Simulation summary

r2SCAN with the coupling to phonons predicts that NiAl2 [Fm-3m] has an electronic heat capacity coefficient γel (r2SCAN functional) of 3.92 mJ/(mol K²). r2SCAN+rVV10 and r2SCAN gives GaSiSe3 [P-31m] an electron Fröhlich coupling constant of 0.463, a polaron binding energy E_pol (electron) of 11 meV, a polaron mass for electrons of 0.15 m₀, a hole Fröhlich coupling constant of 1.44, a h⁺ polaron binding energy of 35 meV and a m_pol (holes) of 1.4 m₀. DFT (r2SCAN) gives Ga6 La1 Ni1 [P4/mmm] a 4s-projected electron count per Ga site in the occupied bands of 1.0, a gallium 4s band centre (filled states only, Fermi level at zero) of -6.95 eV, a 4p-projected electron count per Ga site in the occupied bands of 2.1 and a gallium 4p band centre (filled states only, Fermi level at zero) of -3.74 eV. r2SCAN+rVV10 gives NaRhO2(10-11) [R-3m] on CaSO4(001) [Cmcm], fit 2 a work of separation (WoS) of 0.368 J/m², a shortest nearest-neighbor distance across the interface of 2.19 Å and an interfacial dipole energy of -0.620 eV. DFT (r2SCAN) predicts that Al4 As1 N2 Sb1 [Pmm2] has a min. optical phonon freq. at Γ (imag. as negative) of 74.40 1/cm. DFT (r2SCAN) gives Nb1 Ru3 [I4/mmm] a mean atomic volume of 14.6 Å³/atom. DFT (r2SCAN) gives V6Cr5Ni [Immm] a nickel electric field gradient (Vzz) of 0.93 ×10²¹ V/m², a quadrupole asymmetry parameter for nickel of 0.06, a Ni NQCC (absolute value) of 3.65 MHz and a highest nuclear quadrupole resonance frequency of nickel of 1.82 MHz. DFT (r2SCAN) predicts that Li3 S2 Se4 Zr3 [Fddd] has a mean atomic volume of 19.0 Å³/atom. r2SCAN+rVV10 gives a vertical In2Se3-tet/GaTe heterostructure of monolayers an E_bind of 11.8 meV/Å², an interlayer distance of 3.70 Å and an interface dipole potential step of 0.0692 eV. r2SCAN+U gives La1 O8 Pu2 U1 [Pmmm] a distance to the convex hull of 29 meV/atom and a density of 10.1 g/cm3. DFT (r2SCAN) gives Mg1 Y1 Zn17 [R3m] a reflectivity for light of wavelength 450 nm of 74 %, a reflectivity for light of wavelength 550 nm of 71 %, a reflectivity for light of wavelength 633 nm of 67 % and a reflectivity for light of wavelength 650 nm of 66 %. r2SCAN+rVV10 gives a (0001) slab of K5 Sb1 Te1 [P6_3/mmc] a surface semilocal ionization energy of 2.33 eV and a surface semi-local DFT electron affinity (EA) of 1.40 eV. DFT (r2SCAN) predicts that Co1 Er2 Si2 [C2/m] has an optical absorption per unit volume of a small spherical particle in water between 400 and 700 nm of 15 μm²/μm³ and an optical absorption per unit volume of a small spherical particle in water between 700 and 1350 nm of 5.5 μm²/μm³. DFT (r2SCAN) predicts that As1 Ca1 O6 Sb1 [P-31c] has an rms atomic displacement of calcium per Cartesian direction at 298 K of 0.081 Å, an rms atomic displacement of antimony per Cartesian direction at 298 K of 0.062 Å, an rms atomic displacement of arsenic per Cartesian direction at 298 K of 0.062 Å and an rms atomic displacement of oxygen per Cartesian direction at 298 K of 0.079 Å. the study of doping limits (r2SCAN, against HSE06's band edges) gives columbite titania an n-type Fermi-level limit below EC of -0.19 eV, a p-type Fermi-level pinning energy above the valence-band maximum of 1.58 eV and a lower of the two doping limits, each measured into the gap from its band edge of -0.19 eV. DFT (r2SCAN) predicts that SrAu3Sn2 [C2/m] has a 5d-projected electron count per Au site in the occupied bands of 9.7, a gold 5d band centre (filled states only, Fermi level at zero) of -4.82 eV, a 5s-projected electron count per Sn site in the occupied bands of 1.7, a tin 5s band centre (filled states only, Fermi level at zero) of -7.47 eV, a 5p-projected electron count per Sn site in the occupied bands of 3.1 and a tin 5p band centre (filled states only, Fermi level at zero) of -3.25 eV. r2SCAN+rVV10 predicts that Br6 Cd1 Hg2 [C2/m] has a mean atomic volume of 31.0 Å³/atom. r2SCAN+rVV10 gives C4H16B5NO11 [P1] an avg. Bader vol. (C) of 8.2 Å3, an avg. Bader vol. (H) of 4.3 Å3, an avg. Bader vol. (B) of 1.5 Å3, an avg. Bader vol. (O) of 17.0 Å3 and an avg. Bader vol. (N) of 12.3 Å3. Measurements on LiF (Fm-3m) find a longitudinal speed of sound of 7.154 km/s (rock salt, 298 K, adiabatic, Hill average from single-crystal constants, ultrasonic pulse), a transverse speed of sound of 4.305 km/s (NaCl structure, polycrystal, derived from elastic constants and density, VRH average) and a Debye temperature of 730 K (approximate, at or below 40 K). PBE+D3 gives rock-salt lithium fluoride a compressional wave velocity vp of 7.40 km/s, a transverse elastic wave velocity of 4.50 km/s and a Debye temperature TD of 738 K. r2SCAN+U predicts that Cl8 Na2 Ti3 [C2/m] (calculated at 300 K) has a κL along a in a single 100 nm grain of 1.6 W/(m K), a κL along b in a single 100 nm grain of 1.6 W/(m K) and a single-grain lattice thermal conductivity κl (c axis, 100 nm grain) of 1.2 W/(m K). DFT (r2SCAN) predicts that Cu1 Se2 Zn1 [Cm] has an electronic density of states at the Fermi level N(EF) of 0.52 per eV per atom. DFT (r2SCAN) predicts that BaZnPtTe3 [Cmc21] has a net spin moment of 0.00 μB per atom. SOGGA11 gives Mg5Sc3 [I4/mmm] an E_f of -0.03 eV per atom. DFT (r2SCAN) gives Ga1 Ni2 Sc2 [C2/c] an ε′(633 nm) of -2.9 and an imaginary part of the dielectric function at 633 nm of 18.